Compound & Symmetry & Functional & Result \\
\hline
W2Cr & P-3m1 & DFT (PBEsol) & cell volume V (3 atoms) 44.02 Å³ \\
OsCu48Sn15 & Fmm2 & DFT (r2SCAN) & cell volume V 3569 Å³; number of formula units Z 4 \\
cubic double perovskite WZnBa$_{2}$O$_{6}$ & - & hybrid DFT (HSE06) & cell volume V (Z = 4) 535.5 Å³ \\
TaLi$_{3}$O$_{4}$ & I$\bar{4}$3m & hybrid DFT (HSE06) & cell volume V 594.7 Å³; number of atoms in the cell 64 \\
HfTi2C3 & P-3m1 & DFT (r2SCAN) & cell volume V (Z = 1) 65.64 Å³ \\
w-BN & - & DFT (PBEsol) & cell volume V 23.54 Å³; number of atoms in the cell 4; volume per atom 5.885 Å³ \\
FeB-type TiB & - & DFT (PBEsol) & cell volume V (Z = 4) 83.21 Å³ \\
Sr2ZrAlO6 & Fm-3m & DFT (LDA) & cell volume V 480.7 Å³; number of atoms in the cell 40 \\
CsAuTe & Cmcm & DFT (r2SCAN) & cell volume V (Z = 4) 519.2 Å³ \\
CsAgS & P4/nmm & DFT (r2SCAN) & cell volume V 168.6 Å³; number of formula units Z 2 \\
Bi$_{2}$Au$_{3}$K$_{2}$Cs & R$\bar{3}$m & DFT (r2SCAN) & cell volume V (hexagonal axes) 797.5 Å³; number of formula units Z 3; volume per atom 33.23 Å³ \\
Ag$_{2}$Cs$_{3}$F$_{6}$ & C2/c & HSE06+D3 & cell volume V 912.1 Å³; number of formula units Z 4 \\